Task: estimate the GGA-PBEsol result for Mg2Zn2S3Se (space group R3m).
Answer: CBM effective mass 0.19 m₀

Q: What does r2SCAN+U give for Co1 Ir1 O6 Sr1 (space group P312)?
A: The shortest Co–O distance is 1.88 Å, the shortest Ir–O distance is 1.90 Å and the shortest Sr–O distance is 2.51 Å.